Simulation summary

crystal & symmetry & functional & result \\
\hline
BAl3Sb2As2 & Amm2, orthorhombic & MACE-MPA-0 (machine-learned potential) & cell volume V (Z = 2) 375.9 Å³ \\
Li2TeO4 & C2/c, monoclinic & r2SCAN & conventional cell volume (Z = 4) 297.6 Å³; volume per atom 10.63 Å³ \\
BaPbNb2O6 & P4/mmm & PBEsol & cell volume V 133.4 Å³; number of formula units Z 1 \\
Mg6Ni2Ag & C2/m, monoclinic & MACE-MPA-0 (machine-learned potential) & unit-cell volume 317.8 Å³; number of formula units Z 2 \\
La2Sc3LuO9 & P3m1, trigonal & SevenNet-0 (machine-learned potential) & cell volume 197.6 Å³; number of formula units Z 1 \\
Ag12Au6Al & R-3 & r2SCAN & unit cell volume (hexagonal axes) 1014 Å³; number of atoms in the cell 57; volume per atom 17.79 Å³ \\
LiHB2O4 & P21, monoclinic & r2SCAN & cell volume (Z = 2) 114.4 Å³ \\
Cs4TlCl5 & I4, tetragonal & LDA & conventional cell volume (20 atoms) 738.4 Å³ \\
PdNiSi & F-43m, cubic & PBE & volume of the conventional unit cell 175.5 Å³; number of atoms in the cell 12; volume per atom 14.62 Å³ \\
NbSiC2 & P63mc, hexagonal & optB88-vdW & unit cell volume 101.1 Å³; number of formula units Z 2; volume per atom 12.64 Å³ \\
HgZnTe2 & I-42d, tetragonal & PET-OMAD-S (machine-learned potential) & conventional cell volume 497.1 Å³; number of atoms in the cell 16; volume per atom 31.07 Å³ \\
Cd2BiCl & R-3m, rhombohedral & AM05 & unit cell volume (hexagonal axes) 330.6 Å³; number of formula units Z 3; volume per atom 27.55 Å³ \\
Cr3Al2C & P4132, cubic & HSE06 & unit cell volume (Z = 4) 307.7 Å³; volume per atom 12.82 Å³ \\
Mg2ZnTe3 & C2/m, monoclinic & r2SCAN+rVV10 & volume of the unit cell (Z = 4) 753.8 Å³ \\
ZrTeI & F-43m, cubic & r2SCAN+rVV10 & conventional cell volume 1557 Å³; number of atoms in the cell 48 \\
SrZn2Al2 & P4/mmm, tetragonal & r2SCAN & unit-cell volume 102.0 Å³; number of atoms in the cell 5 \\
Ti2CN & P3m1, trigonal & GFN1-xTB (tight binding) & volume of the unit cell 115.7 Å³; number of atoms in the cell 12; volume per atom 9.641 Å³ \\
MoSiO4 & Cmmm & PBEsol & cell volume 111.6 Å³; number of formula units Z 2 \\
Ni3PdZn4 & P4/mmm, tetragonal & r2SCAN & unit cell volume (Z = 1) 97.36 Å³ \\
GeNCl & Pmn21, orthorhombic & r2SCAN+D4 & conventional cell volume (6 atoms) 114.7 Å³; volume per atom 19.11 Å³ \\
NbPtSi2 & P4/nmm, tetragonal & PBEsol & volume of the conventional unit cell (Z = 2) 120.3 Å³ \\
Sc3SnN & Pm-3m & PBEsol & cell volume V 85.70 Å³; number of atoms in the cell 5 \\
Y2ScMg & Cmmm, orthorhombic & r2SCAN & unit cell volume 228.6 Å³; number of atoms in the cell 8 \\
TaRuRh2 & P4/mmm, tetragonal & HISS & cell volume (Z = 1) 56.53 Å³ \\
LiYI4 & P2/m, monoclinic & LDA & volume of the conventional unit cell 204.3 Å³; number of atoms in the cell 6; volume per atom 34.06 Å³ \\
Mg2Y3Al & P-3m1 & PBEsol & unit cell volume (Z = 1) 150.0 Å³ \\
TiMoCo3Pt3 & P-4m2, tetragonal & EAM (force field) & unit-cell volume (8 atoms) 110.8 Å³; volume per atom 13.85 Å³ \\
Al4GaP3Se3 & Pmm2 & PBEsol & volume of the unit cell (11 atoms) 243.7 Å³ \\
FeSe & P4/nmm, tetragonal & r2SCAN & volume of the conventional unit cell (Z = 2) 89.24 Å³ \\
K2TeCl4 & I4/mmm, tetragonal & BEEF-vdW & unit cell volume 470.9 Å³; number of formula units Z 2 \\
CsIn3O5 & Pnma & r2SCAN & unit cell volume (36 atoms) 564.8 Å³ \\
WSSe & Imm2, orthorhombic & PBE+D3(BJ) & cell volume V 448.0 Å³; number of atoms in the cell 24 \\